Computed values

We ran PBEsol on tetragonal Hf2NbO9Sr3 (space group P4/mmm) and found that its volume of the unit cell is 203.0 Å³, its number of atoms in the cell is 15 and its volume per atom is 13.53 Å³.